First-principles data

| Compound | Symmetry | Theory | Result |
|---|---|---|---|
| NbC | Cmcm | vdW-DF3-opt2 | cell volume (8 atoms) 97.41 Å³ |
| Cs3Cl2Br | Immm | PET-MAD-S 1.6 (machine-learned potential) | unit cell volume 535.8 Å³; number of formula units Z 2 |